First-principles data

* PbSi7 (space group R3, no. 146): DFT-r2SCAN lowest zone-center optical phonon frequency (negative if imaginary) 85.12 1/cm, coefficient of linear expansion at 300 K averaged over the three principal axes 4.471 ppm/K, Grüneisen γ(300 K) 0.581, heat capacity at constant pressure (300 K) 170.88 J/(mol K), S_298.15 199.28 J/(mol K)
* La3Bi2Sb (space group Immm, no. 71): r²SCAN+rVV10 hull distance 1 meV/atom, E_coh 4.81 eV/atom, density of states at the Fermi level 0.08 per eV per atom, γ_band 1.08 mJ/(mol K²), D_calc 7.39 g/cm^3, ΔE_f with SOC -1.374 eV/atom
* SrMg2N2 (space group P-3m1, no. 164): first-order quasi-harmonic phonons in HSE06 (with r²SCAN's k-mesh correction) HSE06 bulk modulus (Reuss average) at 300 K 97.9 GPa, mean linear thermal expansion coefficient from 300 to 1000 K calculated with HSE06 12.7 ppm/K, mean linear thermal expansivity α_V/3 at 300 K from HSE06 11.1 ppm/K, Grüneisen γ (300 K, HSE06) 1.43, C_p(300 K) from HSE06 102.5 J/(mol K), (∂P/∂T)_V at 300 K (HSE06) 3.33 MPa/K
* Y6IrS5 (space group C2/m, no. 12): r²SCAN, harmonic upper-to-lower edge frequency ratio of the lowest phonon band gap (r2SCAN, 1 if no gap) 1.22, r2SCAN ZPE 33.2 meV/atom, lattice vibrational entropy (r2SCAN, T = 298 K) 382 J/(mol K)